Simulation summary

Ni₂CrTi₃(PO₄)₆ (space group R3, #146)
functional: r²SCAN+U
constant-volume specific heat (Cv, 298 K): 0.658 J/g·K

Er₆C₃Te₂ (space group P3̄m1, #164)
functional: r2SCAN
volumetric mass density: 9.01 g/cm^3
energy above the lowest-energy combination of other phases: 38 meV atom⁻¹
DOS at E_F: 0.35 per eV per atom